Computed values

F-43m CdTe(100)/P21/c HfO2(11-1) stack
functional: r2SCAN+rVV10 with HSE06 band edges
band offset VBM(CdTe) − VBM(HfO2): 3.11 eV
band offset CBM(CdTe) − CBM(HfO2): -1.26 eV

Fm-3m NaF(100)/Fm-3m ZrO2(111) stack
functional: r2SCAN+rVV10 with HSE06 band edges
band offset VBM(NaF) − VBM(ZrO2): -2.32 eV
band offset CBM(NaF) − CBM(ZrO2): 1.52 eV

R-3 BaSnF6(01-12)/R-3c InF3(10-14) stack
functional: r2SCAN+rVV10 with HSE06 band edges
band offset VBM(BaSnF6) − VBM(InF3): 0.115 eV
band offset CBM(BaSnF6) − CBM(InF3): 1.43 eV

P63mc ZnO(0001)A/Fd-3m Si(111) stack, fit 2
functional: r2SCAN+rVV10 with HSE06 band edges
band offset VBM(ZnO) − VBM(Si): -1.04 eV
band offset CBM(ZnO) − CBM(Si): 0.362 eV
observed: the interface of ZnO with Si: valence band offset = 3.37 eV (Si's edge is the higher, film, B-doped hydrogenated microcrystalline Si on Al-doped ZnO, corrected for band bending, hard X-ray photoelectron spectroscopy)

P2/c InTaO4(110)/Pbcn MgTe2O5(001) stack
functional: r2SCAN+rVV10 with HSE06 band edges
band offset VBM(InTaO4) − VBM(MgTe2O5): -2.31 eV
band offset CBM(InTaO4) − CBM(MgTe2O5): -0.22 eV

Fm-3m Na2S(111)/F-43m GaP(111)B stack
functional: r2SCAN+rVV10 with HSE06 band edges
band offset VBM(Na2S) − VBM(GaP): -1.04 eV
band offset CBM(Na2S) − CBM(GaP): 0.33 eV

Pa-3 MgTe2(100)/P4/mmm K2PtCl4(001) stack
functional: r2SCAN+rVV10 with HSE06 band edges
band offset VBM(MgTe2) − VBM(K2PtCl4): 0.0102 eV
band offset CBM(MgTe2) − CBM(K2PtCl4): -1.32 eV

P63/mmc GaSe(0001)/I-42d ZnSiAs2(110) stack
functional: r2SCAN+rVV10 with HSE06 band edges
band offset VBM(GaSe) − VBM(ZnSiAs2): -0.121 eV
band offset CBM(GaSe) − CBM(ZnSiAs2): -0.0210 eV

Fd-3m La2Zr2O7(110)/I4/m XeIF7(112) stack
functional: r2SCAN+rVV10 with HSE06 band edges
band offset VBM(La2Zr2O7) − VBM(XeIF7): 2.07 eV
band offset CBM(La2Zr2O7) − CBM(XeIF7): 2.92 eV

F-43m GaAs(110)/Fm-3m CeO2(110) stack
functional: r2SCAN+rVV10 with HSE06 band edges
band offset VBM(GaAs) − VBM(CeO2): 2.59 eV
band offset CBM(GaAs) − CBM(CeO2): 0.41 eV

F-43m ZnS(111)A/P-3m1 AgScSe2(10-10) stack
functional: r2SCAN+rVV10 with HSE06 band edges
band offset VBM(ZnS) − VBM(AgScSe2): -1.75 eV
band offset CBM(ZnS) − CBM(AgScSe2): 0.299 eV

F-43m GaSb(110) on P42/mnm TiO2(110)
functional: r2SCAN+rVV10 with HSE06 band edges
band offset VBM(GaSb) − VBM(TiO2): 2.53 eV
band offset CBM(GaSb) − CBM(TiO2): -0.228 eV

Fm-3m KCl(100)/Ia-3 In2O3(100) stack
functional: r2SCAN+rVV10 with HSE06 band edges
band offset VBM(KCl) − VBM(In2O3): -0.576 eV
band offset CBM(KCl) − CBM(In2O3): 3.41 eV

I4/mmm Ba2PbO4(001)/Fm-3m SnF3(100) stack
functional: r2SCAN+rVV10 with HSE06 band edges
band offset VBM(Ba2PbO4) − VBM(SnF3): 0.0278 eV
band offset CBM(Ba2PbO4) − CBM(SnF3): -1.53 eV

P-43m Cu3NbSe4(110)/F-43m BAs(110) stack
functional: r2SCAN+rVV10 with HSE06 band edges
band offset VBM(Cu3NbSe4) − VBM(BAs): -0.640 eV
band offset CBM(Cu3NbSe4) − CBM(BAs): -0.246 eV

Cmc21 Mg2PN3(100)/I41/a BaWO4(101) stack
functional: r2SCAN+rVV10 with HSE06 band edges
band offset VBM(Mg2PN3) − VBM(BaWO4): 3.89 eV
band offset CBM(Mg2PN3) − CBM(BaWO4): 2.82 eV

P-3m1 MgI2(0001) on R-3m Bi2Se3(0001)
functional: r2SCAN+rVV10 with HSE06 band edges
band offset VBM(MgI2) − VBM(Bi2Se3): -0.937 eV
band offset CBM(MgI2) − CBM(Bi2Se3): 2.98 eV

F-43m CuBr(110)/F-43m CdS(110) stack
functional: r2SCAN+rVV10
remark: not checked against measurements
band offset VBM(CuBr) − VBM(CdS): 1.57 eV
band offset CBM(CuBr) − CBM(CdS): 0.93 eV

Pm-3m BaZrO3(100) on I-42d CdSnP2(100), fit 2
functional: r2SCAN+rVV10 with HSE06 band edges
band offset VBM(BaZrO3) − VBM(CdSnP2): -1.85 eV
band offset CBM(BaZrO3) − CBM(CdSnP2): 1.63 eV

Pm-3m BaZrO3(110) on Imma Zn2SnO4(010) [spinel (110)]
functional: r2SCAN+rVV10 with HSE06 band edges
band offset VBM(BaZrO3) − VBM(Zn2SnO4): -0.194 eV
band offset CBM(BaZrO3) − CBM(Zn2SnO4): 1.67 eV

F-43m InSb(110) on I4mm BaSrTi2O6(100) [perovskite (110)]
functional: r2SCAN+rVV10 with HSE06 band edges
band offset VBM(InSb) − VBM(BaSrTi2O6): 3.24 eV
band offset CBM(InSb) − CBM(BaSrTi2O6): 0.02 eV

4H SiC(11-20)/C2/c Nb2O5(100) stack
functional: r2SCAN+rVV10 with HSE06 band edges
band offset VBM(SiC) − VBM(Nb2O5): 2.01 eV
band offset CBM(SiC) − CBM(Nb2O5): 1.05 eV

Pnma SrHfO3(010) on Fd-3m Ge(110), fit 4
functional: r2SCAN+rVV10 with HSE06 band edges
band offset VBM(SrHfO3) − VBM(Ge): -3.70 eV
band offset CBM(SrHfO3) − CBM(Ge): 1.37 eV
observed: the interface of SrHfO3 with Ge: valence band offset = 3.27 eV (Ge's edge is the higher)

P-3m1 La2O2S(01-11)/Pmn21 Cu2CdGeS4(010) stack
functional: r2SCAN+rVV10 with HSE06 band edges
band offset VBM(La2O2S) − VBM(Cu2CdGeS4): -0.59 eV
band offset CBM(La2O2S) − CBM(Cu2CdGeS4): 1.80 eV

P63/mmc MoS2(0001)/Fm-3m PbF2(111) stack
functional: r2SCAN+rVV10 with HSE06 band edges
band offset VBM(MoS2) − VBM(PbF2): 1.78 eV

Fm-3m CaF2(110)/Ia-3 Gd2O3(110) stack
functional: r2SCAN+rVV10 with HSE06 band edges
remark: 4f levels left out
band offset VBM(CaF2) − VBM(Gd2O3): -3.03 eV
band offset CBM(CaF2) − CBM(Gd2O3): 1.07 eV

Pmn21 Cu3PSe4(110) on P42/mnm MnF2(100)
functional: r2SCAN+rVV10 with HSE06 band edges
band offset VBM(Cu3PSe4) − VBM(MnF2): 1.79 eV
band offset CBM(Cu3PSe4) − CBM(MnF2): -1.96 eV

R-3m CaCN2(11-20)/Fd-3m Ge(110) stack
functional: r2SCAN+rVV10 with HSE06 band edges
band offset VBM(CaCN2) − VBM(Ge): -2.56 eV
band offset CBM(CaCN2) − CBM(Ge): 1.62 eV

F-43m ScPdSb(100)/P4/nmm BiOCl(001) stack
functional: r2SCAN+rVV10 with HSE06 band edges
band offset VBM(ScPdSb) − VBM(BiOCl): 3.87 eV
band offset CBM(ScPdSb) − CBM(BiOCl): 0.903 eV

F-43m BAs(110) on Amm2 BaTiO3(010)
functional: r2SCAN+rVV10 with HSE06 band edges
band offset VBM(BAs) − VBM(BaTiO3): 3.15 eV
band offset CBM(BAs) − CBM(BaTiO3): 1.38 eV

R-3c TeO3(01-12)/P42/nmc ZrO2(001) stack
functional: r2SCAN+rVV10 with HSE06 band edges
band offset VBM(TeO3) − VBM(ZrO2): -0.66 eV
band offset CBM(TeO3) − CBM(ZrO2): -3.20 eV

R-3 CaPtF6(01-12)/C2/m MnPS3(001) stack
functional: r2SCAN+rVV10 with HSE06 band edges
band offset VBM(CaPtF6) − VBM(MnPS3): -2.63 eV
band offset CBM(CaPtF6) − CBM(MnPS3): -0.971 eV